crystal	symmetry	functional	remark	energy required to liberate one O2 molecule [eV per molecule]
Co3(BO3)2	Pnnm	r2SCAN+U	the crystal is unstable	4.83